Computed values

r2SCAN+rVV10 predicts that Sr2HgAsP (space group Cmc21) has an E above hull of 0.0 meV atom⁻¹, an energy of cohesion of 3.30 eV atom⁻¹, a theoretical density of 5.82 g/cm^3 and a spin-orbit-corrected formation energy per atom of -1.064 eV atom⁻¹.
r2SCAN+rVV10 predicts that a random alloy of Sn0.63Hf0.37Se2 (space group P-3m1) has an enthalpy of mixing of 40.9 meV atom⁻¹, a regular-solution interaction parameter of 0.526 eV per shared site, a theoretical density of 6.31 g/cm^3 and a relative volume of mixing ΔV_mix/V_Vegard of 1.1 %.
DFT (LDA) gives a Sc5RhIn4(110) slab (space group P4/mmm) (thickness t = 8.9 Å) (remark: doubtful: it includes the strain energy of another functional's geometry) a γ_surf of 1.37 J m⁻².
r2SCAN with spin–orbit coupling gives positive charge carriers (holes) in AgTeSe3 (space group C2/m) (remark: The undoped crystal's own electrons and holes change the coefficient by 10 μV/K or more up to 10²⁰ per cm³ at 300 K, up to 10²⁰ at 600 K and up to 10²¹ at 900 K, and the second set's often at heavier doping and lower temperature too. Those values, of which some even have their sign reversed, hang on the overlap, and on giving electrons and holes the same relaxation time. r2SCAN can close a real gap. HSE06 gives these bands a gap of 0.16 eV) a thermoelectric power (TEP) at 300 K with doping of 1e+18 per cubic centimetre of -16 μV K⁻¹, a thermoelectric power (TEP) at 300 K with doping of 1e+19 per cubic centimetre of -8 μV K⁻¹, a thermoelectric power (TEP) at 300 K with doping of 1e+20 per cubic centimetre of 48 μV K⁻¹ and a thermoelectric power (TEP) at 300 K with doping of 1e+21 per cubic centimetre of 20 μV K⁻¹.
r2SCAN+rVV10 predicts that Rb5OIBr2 (space group Immm) has an E above hull of 14 meV atom⁻¹, an energy of cohesion of 2.92 eV atom⁻¹, a theoretical density of 3.55 g/cm^3 and a spin-orbit-corrected formation energy per atom of -1.646 eV atom⁻¹.
DFT (r2SCAN) predicts that Mg4Rh5In (space group P4/mmm) has a product of resistivity and electron mean free path along the least favourable axis of 15.4 ×10⁻¹⁶ Ω m².
r2SCAN+rVV10 gives LiAgSe2 (space group P21/c) a net magnetization of 0.00 μB per atom.
DFT (r2SCAN) predicts that PbCdSn2Te4 (space group P2/m) (uniaxially strained by -2.4% along [001]) has a maximum first-shell Te–neighbour separation r_max of 3.221 angstrom and a mean lateral strain ε_lat of 0.814 %.
DFT (r2SCAN) predicts that BaFeRhAs2 (space group I-4m2) has an average partial charge on barium by Bader partitioning of 1.32 e, an average partial charge on iron by Bader partitioning of 0.58 e, an average partial charge on rhodium by Bader partitioning of -0.40 e and an average partial charge on arsenic by Bader partitioning of -0.75 e.
N12 predicts that Ir3Sn2Pb (space group R32) has a theoretical band gap of 0.00 eV.
DFT (r2SCAN) gives Ta6Mn5Co (space group Immm) a local magnetic moment on Co of 1.58 Bohr magnetons.
DFT-PBEsol gives Cs2LiInI4 (space group P2/m) a conduction-band effective mass of 0.51 m0.
DFT (r2SCAN) gives a PdCd6(221) slab (space group Cmcm) a γ_surf of 0.78 J m⁻².
DFT (r2SCAN) predicts that Sr6Bi2Al12O27 (space group R3) has a shear elastic modulus of 50.7 GPa, an E-modulus of 128 GPa, a Poisson coefficient of 0.26, a theoretical density of 4.33 g/cm^3, a B of 89.8 GPa and a universal elastic anisotropy index of 0.05.
r2SCAN+rVV10 gives InAtBr (space group Cm) a m_e* along b of 0.66 m0, a m_e* (2° from [100]) of 1.1 m0 and an effective mass of electrons at an angle of 2° to the normal of the ab plane of 1.5 m0.
DFT (r2SCAN) predicts that Sc2AlSnC (space group P4/mmm) (remark: metallic, and in good metals electrons carry most of the heat) has a K/μ of 1.61, a longitudinal elastic wave velocity (v_l) of 6.46 km s⁻¹, a shear-wave speed c_s of 3.76 km s⁻¹, a mean sound velocity v_m of 4.17 km s⁻¹, a θ_Debye of 483 K and a κ_min of 1.2 W m⁻¹ K⁻¹.
r2SCAN+rVV10 with HSE06 band edges predicts that P63mc BeO(10-10) on R3m InSe(0001) has a hole barrier from BeO into InSe of -2.87 eV and an electron barrier from InSe into BeO of 5.60 eV.
r2SCAN shifted to the HSE06 gap predicts that Cm2O3 (space group P-3m1) has a refractive index in the long-wavelength limit of 2.17, an optical dielectric constant of 4.72, a refractive index at 589 nm of 2.22, a long-wavelength refractive-index anisotropy of 0.022, a birefringence at 589 nm of 0.023 and an Abbe number of 32.
DFT (r2SCAN) gives Sr2CeN2Cl2 (space group I4/mmm) a m_h* (ab plane) of 0.77 m0.
DFT-PBEsol gives In2Ga3As2Sb3 (space group R3m) ((10-10) in-plane biaxial strain of +1%, no out-of-plane cell relaxation) a frequency of the lowest Γ-point optical mode (negative values denote imaginary frequencies) of 28.78 1/cm.
r2SCAN+rVV10 predicts that AgSb2Se4 (space group C2/m) has a lightness in the CIE L*a*b* color space of 74, a CIE a* of -1, a color parameter b* of -4 and a C*_ab of 5.
Measurements on BiFeO3 (perovskite) find a saturation moment per atom of 0.01 μB (in a saturating field, 5 K, weak ferromagnetism of canted antiferromagnet, epitaxial film, SQUID magnetometry). r2SCAN+rVV10 gives rhombohedral BiFeO3 (space group R3c) a net magnetization of 0.00 μB per atom.
DFT (r2SCAN) predicts that Y5Fe2Au (space group I4/mcm) has an Y 4d partial density of states at the Fermi level per eV per Y atom of 0.74, a Fe 3d partial density of states at the Fermi level per eV per Fe atom of 0.59 and an Au 5d partial density of states at the Fermi level per eV per Au atom of 0.043.
DFT (r2SCAN) gives a ZnNbF6(11-20) slab (space group P312) (thickness t = 7.5 Å) an average nearest-neighbor distance ⟨d_NN⟩ of 1.907 angstrom, a distance between the top and bottom atomic planes of the slab of 8.312 angstrom and a minimum distance between any two atoms of 1.778 angstrom.
DFT (LDA) gives anti-CdI2-type Ti2O (space group P-3m1) (+2% uniaxial strain along [1-100]) a mean atomic volume of 11.7 A^3/atom.
r2SCAN with spin–orbit coupling gives SrCaZnAsP (space group Cmc21) (remark: The undoped crystal's own electrons and holes change the coefficient by 10 μV/K or more up to 10¹⁸ per cm³ at 900 K, and the second set's often at heavier doping and lower temperature too. Those values hang on the gap, and on giving electrons and holes the same relaxation time. r2SCAN usually makes a gap too narrow. HSE06 gives these bands a gap of 1.39 eV) an intrinsic S at T = 600 K (DOS scattering model) of -419 μV K⁻¹ and an intrinsic S at T = 900 K (DOS scattering model) of -350 μV K⁻¹.
DFT-PBEsol gives Hf2RuRh (space group Fm-3m) an electronic density of states near the Fermi level (within about 0.4 eV) of 0.730 states/eV per atom.
DFT (r2SCAN) gives LaMgAu2Ga2 (space group P-3m1) an unscreened Drude ħω_p of 4.95 eV, a minimum unscreened plasma energy over polarizations of 3.52 eV, a lowest plasmon energy of 12.83 eV, a LSPR quality factor −ε′/ε″ (λ = 633 nm) of 0.09, a solar energy absorption of an opaque layer of 42 % and a luminous transmittance of a 10 nm thick film of 32 %.
r2SCAN+rVV10 shifted to the HSE06 gap predicts that RbHg2AlSe4 (space group I222) has a refractive index in the long-wavelength limit of 2.41, an optical dielectric constant of 5.81, a refractive index at 589 nm of 2.61, a long-wavelength refractive-index anisotropy of 0.451, a birefringence at 589 nm of 0.550 and an absorption threshold for vertical transitions at α = 1 μm⁻¹ of 2.64 eV.
hybrid DFT (HSE06) predicts that n-type carriers in HoVO4 (space group I41/amd) has a highest power factor normalised by the relaxation time at 300 K of 4.3 ×10¹⁰ W/(m K² s), a highest power factor normalised by the relaxation time at 600 K of 12 ×10¹⁰ W/(m K² s) and a highest power factor normalised by the relaxation time at 900 K of 20 ×10¹⁰ W/(m K² s).
DFT (r2SCAN) predicts that Zr2Ni21B6 (space group Fm-3m) has a one-dimensional r.m.s. amplitude of vibration of zirconium atoms at 0 K of 0.035 angstrom, a one-dimensional r.m.s. amplitude of vibration of nickel atoms at 0 K of 0.039 angstrom and a one-dimensional r.m.s. amplitude of vibration of boron atoms at 0 K of 0.059 angstrom.
DFT-PBEsol gives NaSc3S4 (space group R-3m) a bulk elastic modulus of 75 GPa.